At the r²SCAN+U level, monoclinic cupric phosphate (No. 14) shows an E_above_hull of 6 meV atom⁻¹ and a density of 4.62 g cm⁻³.
At the r²SCAN+U+rVV10 level, monoclinic ferrous fluoroborate (No. 12) shows an E_above_hull of 27 meV atom⁻¹ and a density of 3.06 g cm⁻³.
According to r²SCAN+U, trigonal nickel indium plutonium oxide NiInPuO6 (No. 163) has an E_above_hull of 138 meV atom⁻¹ and a density of 7.80 g cm⁻³.
According to DFT-r2SCAN, triclinic Na6Cu9(PO4)8 (No. 2) has an E_above_hull of 0.0 meV atom⁻¹, a cohesive energy of 4.81 eV atom⁻¹ and a density of 3.89 g cm⁻³.
At the r²SCAN+U level, CrVO4 (Imma) shows an E_above_hull of 41 meV atom⁻¹ and a density of 4.57 g cm⁻³.
According to DFT-r2SCAN, ZnAs2 (P21/c) has an E_above_hull of 0.0 meV atom⁻¹, a cohesive energy of 2.63 eV atom⁻¹ and a density of 5.12 g cm⁻³. As measured, it has a density of 4.94 g/cm³ (monoclinic).
At the r²SCAN+rVV10 level, monoclinic thallium silver thorium telluride Tl2Ag2ThTe4 (No. 12) shows an E_above_hull of 12 meV atom⁻¹, a cohesive energy of 3.72 eV atom⁻¹, a density of 8.01 g cm⁻³ and a ΔHf (incl. SOC) of -0.639 eV atom⁻¹.
At the DFT-r2SCAN level, monoclinic NaGeTaO5 (No. 15) shows an E_above_hull of 0.0 meV atom⁻¹, a cohesive energy of 5.89 eV atom⁻¹, a density of 5.77 g cm⁻³ and a ΔHf (incl. SOC) of -2.501 eV atom⁻¹.
According to r²SCAN+rVV10, triclinic C14H13N3OS (No. 2) has an E_above_hull of 191 meV atom⁻¹, a cohesive energy of 5.04 eV atom⁻¹ and a density of 1.45 g cm⁻³.
According to DFT-r2SCAN, CsGdW2O8 (P-3m1) has an E_above_hull of 32 meV atom⁻¹, a cohesive energy of 6.32 eV atom⁻¹, a density of 4.96 g cm⁻³ and a ΔHf (incl. SOC) of -2.694 eV atom⁻¹.
At the r²SCAN+rVV10 level, monoclinic C12H18Br4 (No. 9) shows an E_above_hull of 88 meV atom⁻¹, a cohesive energy of 4.24 eV atom⁻¹ and a density of 2.19 g cm⁻³.
According to DFT-r2SCAN, triclinic potassium titanium oxide K4TiO4 (No. 2) has an E_above_hull of 0.0 meV atom⁻¹, a cohesive energy of 4.43 eV atom⁻¹ and a density of 2.62 g cm⁻³.
According to r²SCAN+rVV10, trigonal cesium hexahydroperoxostannate (No. 147) has an E_above_hull of 221 meV atom⁻¹, a cohesive energy of 3.39 eV atom⁻¹, a density of 3.93 g cm⁻³ and a ΔHf (incl. SOC) of -0.851 eV atom⁻¹.
According to r²SCAN+U+rVV10, monoclinic Ni(CH3O2N2)2·2H2O (No. 15) has an E_above_hull of 93 meV atom⁻¹ and a density of 2.15 g cm⁻³.
According to r²SCAN+rVV10, monoclinic C12H8B2Br2O2 (No. 14) has an E_above_hull of 257 meV atom⁻¹, a cohesive energy of 5.32 eV atom⁻¹ and a density of 2.13 g cm⁻³.
At the r²SCAN+rVV10 level, cubic francium lithium promethium iodide Fr2LiPmI6 (No. 225) (remark: 4f levels left out) shows an E_above_hull of 0.0 meV atom⁻¹, a density of 5.21 g cm⁻³ and a ΔHf (incl. SOC) of -1.637 eV atom⁻¹.
At the r²SCAN+rVV10 level, monoclinic thallium yttrium neptunium chloride Tl2YNpCl8 (No. 10) shows an E_above_hull of 115 meV atom⁻¹, a cohesive energy of 4.11 eV atom⁻¹ and a density of 4.40 g cm⁻³.
According to DFT-r2SCAN, LaMoO4Cl (C2/m) has an E_above_hull of 21 meV atom⁻¹, a cohesive energy of 5.94 eV atom⁻¹ and a density of 4.05 g cm⁻³.
According to r²SCAN+rVV10, monoclinic thallium lanthanum uranium selenide Tl3La2USe6 (No. 12) has an E_above_hull of 19 meV atom⁻¹, a cohesive energy of 4.64 eV atom⁻¹, a density of 7.11 g cm⁻³ and a ΔHf (incl. SOC) of -1.448 eV atom⁻¹.
At the DFT-r2SCAN level, orthorhombic thallium manganese gold sulfide TlMnAuS2 (No. 67) shows an E_above_hull of 22 meV atom⁻¹, a cohesive energy of 3.56 eV atom⁻¹, a density of 7.39 g cm⁻³ and a ΔHf (incl. SOC) of -0.593 eV atom⁻¹.
At the r²SCAN+U level, monoclinic KMn5(SeO3)6 (No. 15) shows an E_above_hull of 0.0 meV atom⁻¹ and a density of 4.08 g cm⁻³.
At the r²SCAN+U level, triclinic copper palladium oxide CuPdO3 (No. 2) shows an E_above_hull of 25 meV atom⁻¹ and a density of 6.87 g cm⁻³.
According to r²SCAN+rVV10, orthorhombic cesium lithium thorium selenide CsLiThSe3 (No. 63) has an E_above_hull of 0.0 meV atom⁻¹, a cohesive energy of 4.64 eV atom⁻¹, a density of 5.42 g cm⁻³ and a ΔHf (incl. SOC) of -1.831 eV atom⁻¹.
According to DFT-r2SCAN, GaGeV8S16 (P-4m2) has an E_above_hull of 2 meV atom⁻¹, a cohesive energy of 4.60 eV atom⁻¹ and a density of 3.81 g cm⁻³.